a thermal average over PBEsol's bands (fitted to HSE06's, with spin-orbit coupling) gives MgS [F-43m] a HSE06 hole conductivity mass m*$_{cond}$ of 1.775 m₀.
a thermal average over PBEsol's bands (fitted to HSE06's, with spin-orbit coupling) gives MgCdSn2P4 [I-4] a HSE06 hole conductivity mass m*$_{cond}$ of 0.584 m₀.